Simulation summary

r²SCAN+rVV10 with HSE06 band edges gives the 2D heterostructure PtTe2/WTe2 an electron barrier from the lower sheet into the upper of -0.226 eV. r²SCAN+rVV10 with HSE06 band edges predicts that the 2D heterostructure WS2/WSe2 has an electron barrier from the lower sheet into the upper of -0.280 eV. r²SCAN+rVV10 with HSE06 band edges predicts that the 2D heterostructure PtTe2/W0.5Mo0.5Se2 has an electron barrier from the lower sheet into the upper of -0.224 eV. r²SCAN+rVV10 with HSE06 band edges predicts that GaGeTe on GeBi2Te4 has an electron barrier from the lower sheet into the upper of 0.903 eV. r²SCAN+rVV10 with HSE06 band edges predicts that the 2D heterostructure YOBr/WSe2 has an electron barrier from the lower sheet into the upper of 1.35 eV. r²SCAN+rVV10 with HSE06 band edges gives InOCl on BiClTe an electron barrier from the lower sheet into the upper of -0.0132 eV.